- BrSY (space group Pmmn): r2SCAN+rVV10 EFG tensor eigenvalue V_zz for Br -8.34 ×10²¹ V/m², (V_xx − V_yy)/V_zz at the Br site 0.34, abs(C_Q) for Br 62.2 MHz, highest pure quadrupole resonance frequency of bromine 31.7 MHz
- Co7Fe (space group P4/mmm): DFT-r2SCAN EFG tensor eigenvalue V_zz for Fe -0.16 ×10²¹ V/m², (V_xx − V_yy)/V_zz at the Fe site 0.00